tetragonal ordered Hg<sub>0.5</sub>Cd<sub>0.25</sub>Zn<sub>0.25</sub>S [I-42m, tetragonal] | full matrix elements in PBEsol, on HSE06's bands | full-matrix-element electron mobility 720 cm²/Vs